First-principles data

| crystal | symmetry | theory | result |
|---|---|---|---|
| Pr₆CoBr₁₀ | P1̄ | r²SCAN+rVV10 | total mag. moment w/o 4f contribution 0.00 μB per formula unit |
| Pr₃Al₄AmO₁₂ | C2 | r²SCAN | total mag. moment w/o 4f contribution 6 μB per formula unit; μ₀M (excl. 4f moments) 0.33 T |
| Cs2Ho2PaS6 | C2/m | r²SCAN+rVV10 | total mag. moment w/o 4f contribution 1 μB per formula unit; μ₀M (excl. 4f moments) 0.034 T |
| Nd₅Bi₃ | P6₃/mcm | r²SCAN+rVV10 | total mag. moment w/o 4f contribution 0.00 μB per formula unit |
| Nd₇VO₄Se₈ | Pbam | r²SCAN | total mag. moment w/o 4f contribution 2 μB per formula unit; μ₀M (excl. 4f moments) 0.051 T |
| Sm₄Fe₃B₆ | C2/m | r²SCAN | total mag. moment w/o 4f contribution 0.00 μB per formula unit |
| Nd₅Cu₅O₁₃ | P2/m | r²SCAN | total mag. moment w/o 4f contribution 0.00 μB per formula unit |